Computed values

Formula, Space group, System, Theory, Remark, Result
Mo2CaO7, P21, -, "HSE06, of the electrons alone, at long wavelengths", -, birefringence Δn 0.082; real part of the refractive index 1.612
SnPbRb2Cl6, P21/c, -, r2SCAN+rVV10 shifted to the HSE06 gap, -, calculated energy difference ΔE (absorption onset minus band gap) 0.13 eV; photon energy at which the direct absorption coefficient reaches 10 μm⁻¹ 3.43 eV; optical absorption coefficient for vertical transitions at a wavelength of 589 nm 0.00 per μm; ideal solar cell efficiency for a 0.5 μm thick absorber with direct absorption only 7.7 %
RhBa4O6 (10-11), R-3c, "O termination above 2 Ba, from the bulk band edges", HSE06, -, surface ionization potential 3.01 eV
stannite GaZn2CuS4 (110), -, -, r2SCAN, -, surface energy γ 0.56 J/m²
AlCuTeSe, Cc, -, r2SCAN, -, formation energy per atom -0.57 eV per atom
Ag3Pt3Te8, R-3m, -, r2SCAN+rVV10, -, formation energy per atom -0.19 eV per atom
Tl4Ba, C2/m, -, r2SCAN, -, elastic modulus c11 48.3 GPa; elastic modulus c12 21.4 GPa; elastic modulus c13 21.2 GPa; elastic modulus c22 46.7 GPa; elastic modulus c23 29.7 GPa; elastic modulus c33 43.4 GPa
Sr2CuAs2O8, C2/m, -, r2SCAN+SOC, -, Cu orbital moment for magnetization along [−0.03 1 −0.02] 0.025 μ_B; Cu orbital moment for magnetization along [1 0.13 0.52] 0.025 μ_B
PrKS2, R-3m, holes, HSE06, -, "Seebeck coefficient (1e+18 cm⁻³ doping, 600 K) 681 μV K⁻¹; Seebeck coefficient (1e+19 cm⁻³ doping, 600 K) 484 μV K⁻¹; Seebeck coefficient (1e+20 cm⁻³ doping, 600 K) 292 μV K⁻¹; Seebeck coefficient (1e+21 cm⁻³ doping, 600 K) 145 μV K⁻¹"
ordered Ta2.5Nb0.5Sn, P-4m2, -, r2SCAN, "metallic, and in good metals electrons carry most of the heat", "K/G 4.75; longitudinal sound velocity 4.17 km s⁻¹; transverse wave speed c_T 1.69 km s⁻¹; average sound velocity 1.92 km s⁻¹; Debye temperature (Θ_D) 215 K; κ_L,min 0.60 W/m·K"
Rh2ZrLa, P4/mmm, -, r2SCAN, -, intraband plasma frequency 4.34 eV; square root of the mean-square Fermi velocity 4.51 ×10⁵ m/s; resistivity–mean free path product (ρλ) 12.6 ×10⁻¹⁶ Ω m²; min. plasma freq. 4.33 eV; maximum plasma frequency 4.35 eV; electrical resistivity times electron mean free path (ρ·λ) for transport along the best axis 12.5 ×10⁻¹⁶ Ω m²
UCu2Rb2Se4, C2/m, -, HSE06, -, calculated VBM–CBM gap 1.73 eV